First-principles data

Ru5Mo2SiB2 (space group P4/mbm, #127); DFT (r2SCAN); colour CIELAB (L*): 79; colour CIELAB (a*): 1; colour CIELAB (b*): 2; colour CIELAB (C*): 2